At the DFT (r2SCAN) level, Fe3Rh2 (P4/mmm) shows an ε_2 at 3 eV excluding the intraband (Drude) term of 21 and an ε_2 at 5 eV excluding the intraband (Drude) term of 6.4.